DFT results

a calculation of effective masses (r²SCAN on HSE06's structure, without spin-orbit coupling) run on CsBa2Ta3O10 (space group P4/mmm) finished: mean hole effective mass mh* = 2.31 m_e, electron density-of-states effective mass = 0.86 m_e, electron effective mass in the lightest direction = 0.30 m_e, energy of the next band above the CBM at the same k-point, relative to the CBM = 0.64 eV, DOS effective mass md* for holes = 4.08 m_e, mh* along the lightest direction = 1.54 m_e